At the GFN1-xTB (tight binding) level, ordered In₀.₂₅Al₀.₇₅As (P4̄3m) shows a cell volume (8 atoms) of 180.8 Å³ and a volume per atom of 22.60 Å³.
At the GGA-PBEsol level, Y2GaAlN4 (P2/m) shows a conventional cell volume of 92.45 Å³, a number of formula units Z of 1 and a volume per atom of 11.56 Å³.
According to PET-OMat-S+D3(BJ) (machine-learned potential), MgCdZn2TeSe3 (Pm) has a unit cell volume (16 atoms) of 422.1 Å³.
At the LDA level, AgCuAl₂Te₄ (silver copper aluminum telluride) (I4̄2m) shows a unit-cell volume of 437.8 Å³ and a number of formula units Z of 2.